LaRh2Si2O (space group I4/mmm) was studied in DFT (r2SCAN) (remark: doubtful), where its average nearest-neighbor distance around O (CN = 2) equals 1.746 angstrom.